Crystal  Space group  Functional  Result
Na2AgPtO4  P2/m  r2SCAN meta-GGA  field gradient Vzz (Ag) 9.26 ×10²¹ V/m²; field gradient's asymmetry (Ag) 0.10
TlBaTaS4  Pnma  r2SCAN+rVV10  field gradient Vzz (Ta) -3.17 ×10²¹ V/m²; field gradient's asymmetry (Ta) 0.40; quadrupole coupling size (Ta) 243 MHz; highest NQR line (Ta) 51.2 MHz
C6H6NNaO3S  P21/c  r2SCAN+rVV10  field gradient Vzz (Na) -0.81 ×10²¹ V/m²; field gradient's asymmetry (Na) 0.58; quadrupole coupling size (Na) 2.03 MHz; highest NQR line (Na) 1.07 MHz; field gradient Vzz (N) -8.05 ×10²¹ V/m²; field gradient's asymmetry (N) 0.34
Ti4MoN4  I4/m  r2SCAN meta-GGA  field gradient Vzz (Ti) 0.97 ×10²¹ V/m²; field gradient's asymmetry (Ti) 0.69; quadrupole coupling size (Ti) 5.79 MHz; highest NQR line (Ti) 1.18 MHz; field gradient Vzz (Mo) -1.71 ×10²¹ V/m²; field gradient's asymmetry (Mo) 0.00